First-principles data

Q: What does r²SCAN give for ordered Mg₀.₅Zn₀.₅Rh (Fm3̄m)?
A: The unscreened free-electron (Drude) plasma energy is 7.01 eV, the ħω of the lowest plasmon is 15.66 eV, the −Re(ε)/Im(ε) at a wavelength of 633 nm is 0.31, the solar-weighted absorptance of an optically thick sample is 33 %, the visible light transmission (VLT) through a 10 nm film is 37 % and the ⟨ε2^inter⟩ (800–2500 nm) is 16.

Q: What does r²SCAN give for TiW4B6 (Cmmm)?
A: The unscreened free-electron (Drude) plasma energy is 5.49 eV, the minimum principal-axis bare plasma energy ħω_p,min is 4.68 eV, the −Re(ε)/Im(ε) at a wavelength of 633 nm is 0.41, the solar-weighted absorptance of an optically thick sample is 34 %, the visible light transmission (VLT) through a 10 nm film is 22 % and the hyperbolic bandwidth is 0.00 eV.

Task: estimate the r²SCAN result for GaY₂La (P4/mmm).
Answer: unscreened free-electron (Drude) plasma energy 3.40 eV, minimum principal-axis bare plasma energy ħω_p,min 1.33 eV, ħω of the lowest plasmon 12.58 eV, −Re(ε)/Im(ε) at a wavelength of 633 nm 0.06, solar-weighted absorptance of an optically thick sample 42 % and visible light transmission (VLT) through a 10 nm film 22 %

Task: estimate the r²SCAN result for Zr₆CON₂ (R3).
Answer: unscreened free-electron (Drude) plasma energy 2.73 eV, minimum principal-axis bare plasma energy ħω_p,min 2.50 eV, ħω of the lowest plasmon 16.64 eV, solar-weighted absorptance of an optically thick sample 49 %, visible light transmission (VLT) through a 10 nm film 37 % and hyperbolic bandwidth 0.00 eV

Task: estimate the r²SCAN result for PdAgF₄ (I4/mcm).
Answer: unscreened free-electron (Drude) plasma energy 0.73 eV, minimum principal-axis bare plasma energy ħω_p,min 0.60 eV, ħω of the lowest plasmon 2.78 eV, optical transparency window width ΔE above the plasmon 0.00 eV, solar-weighted absorptance of an optically thick sample 79 % and visible light transmission (VLT) through a 10 nm film 64 %

Task: estimate the r²SCAN result for orthorhombic Ni₂Ge.
Answer: unscreened free-electron (Drude) plasma energy 4.19 eV, minimum principal-axis bare plasma energy ħω_p,min 4.01 eV, ħω of the lowest plasmon 20.31 eV, −Re(ε)/Im(ε) at a wavelength of 633 nm 0.09, solar-weighted absorptance of an optically thick sample 43 % and visible light transmission (VLT) through a 10 nm film 29 %

Task: estimate the r²SCAN result for MoGa12Al6 (R-3).
Answer: unscreened free-electron (Drude) plasma energy 4.69 eV, minimum principal-axis bare plasma energy ħω_p,min 4.51 eV, ħω of the lowest plasmon 14.65 eV, −Re(ε)/Im(ε) at a wavelength of 633 nm 0.44, solar-weighted absorptance of an optically thick sample 27 % and visible light transmission (VLT) through a 10 nm film 11 %

Task: estimate the r²SCAN result for Nb₂C (Pnnm).
Answer: unscreened free-electron (Drude) plasma energy 3.85 eV, minimum principal-axis bare plasma energy ħω_p,min 3.74 eV, ħω of the lowest plasmon 21.82 eV, solar-weighted absorptance of an optically thick sample 45 %, visible light transmission (VLT) through a 10 nm film 21 % and hyperbolic bandwidth 0.00 eV

Task: estimate the r²SCAN result for RhMoNbTa (P4mm).
Answer: unscreened free-electron (Drude) plasma energy 5.04 eV, minimum principal-axis bare plasma energy ħω_p,min 4.96 eV, ħω of the lowest plasmon 14.94 eV, solar-weighted absorptance of an optically thick sample 37 %, visible light transmission (VLT) through a 10 nm film 12 % and hyperbolic bandwidth 0.00 eV

Q: What does r²SCAN+rVV10 give for Sn₂AgGeTe₄ (P2/m)?
A: The unscreened free-electron (Drude) plasma energy is 3.44 eV, the minimum principal-axis bare plasma energy ħω_p,min is 3.17 eV, the ħω of the lowest plasmon is 15.15 eV, the −Re(ε)/Im(ε) at a wavelength of 633 nm is 0.16, the solar-weighted absorptance of an optically thick sample is 36 % and the visible light transmission (VLT) through a 10 nm film is 15 %.

Task: estimate the r²SCAN result for Hf₃MgN₄ (Pm3̄m).
Answer: unscreened free-electron (Drude) plasma energy 6.70 eV, ħω of the lowest plasmon 2.74 eV, optical transparency window width ΔE above the plasmon 1.01 eV, −Re(ε)/Im(ε) at a wavelength of 633 nm 0.93, solar-weighted absorptance of an optically thick sample 31 % and visible light transmission (VLT) through a 10 nm film 69 %

Q: What does r²SCAN give for MnGa (I41/amd)?
A: The unscreened free-electron (Drude) plasma energy is 4.95 eV, the minimum principal-axis bare plasma energy ħω_p,min is 3.37 eV, the ħω of the lowest plasmon is 16.46 eV, the −Re(ε)/Im(ε) at a wavelength of 633 nm is 0.02, the solar-weighted absorptance of an optically thick sample is 42 % and the visible light transmission (VLT) through a 10 nm film is 24 %.